Simulation summary

1. Ba$_8$Bi$_{16}$O$_{47}$S (Cm): r²SCAN unit cell volume (144 atoms) 2542 Å³